DFT results

compound, symmetry, system, theory, remark, result
tetragonal PbO, -, "Tb on the Pb site, under the most favorable growth conditions for the defect", r2SCAN+rVV10 with HSE06 band edges, further charges may be stable, defect formation energy with EF halfway between the VBM and CBM 1.62 eV
hexagonal TcRu₃, "P6₃/mmc, hexagonal", -, DFT-r2SCAN, -, principal EFG component Vzz at the Tc site -2.50 ×10²¹ V/m²; η of the EFG at Tc 0.00; absolute value of the nuclear quadrupole coupling constant of technetium 7.81 MHz; max. NQR freq. (Tc) 1.30 MHz; principal EFG component Vzz at the Ru site -2.24 ×10²¹ V/m²; η of the EFG at Ru 0.13
monoclinic BiIn₂GaS₆, "P2₁/m, monoclinic", Ga vacancy, r2SCAN+rVV10 with HSE06 band edges, further charges may be stable, PL band width W(300 K) for hole capture by the -3 state 0.33 eV
monoclinic Ba₂CuTeO₆, "C2/m, monoclinic", -, DFT-r2SCAN, -, heat of formation -2.00 eV per atom
tetragonal SrPd₄Ga₈, "I4/mmm, tetragonal", -, DFT-r2SCAN, -, bare plasma frequency ωpl 4.56 eV; Fermi-surface rms average of vF 6.49 ×10⁵ m/s; ρ·λ 16.7 ×10⁻¹⁶ Ω m²; smallest principal plasma frequency 3.67 eV; largest intraband plasma frequency 4.95 eV; ρ × λ (best axis) 14.5 ×10⁻¹⁶ Ω m²
monoclinic Ca₅VO₆ (131), "C2/m, monoclinic", "Ca₅VO₆-terminated, with Ca₅VO₆ beneath", r2SCAN+U, -, unoccupied surface-state depth (Ec − Ess) 0.94 eV; isotropic part of the surface stress tensor (positive for tension) 2.1 N/m
orthorhombic CoAl₆ (100), "Cmcm, orthorhombic", without spin polarization, DFT-r2SCAN, -, γ_surf 1.08 J/m^2
MgSnS3, C2/c, -, r2SCAN0, -, calculated min. direct gap 3.078 eV